Simulation summary

At the DFT-r2SCAN level, Pd6AgZn2 [Fmmm] shows a formation enthalpy of -0.30 eV per atom.

According to r²SCAN+rVV10 and r²SCAN, AgAsSe3F6 [C2/m] has a position of the strongest Raman peak of 273 cm^-1, a Raman peak area percent (strongest line) of 25, an absolute Raman efficiency of the dominant peak of 500 ×10⁻⁹ per cm per sr, a spectrally integrated Raman efficiency (all bands) of 2000 ×10⁻⁹ per cm per sr and a directionally averaged high-frequency permittivity of 3.63.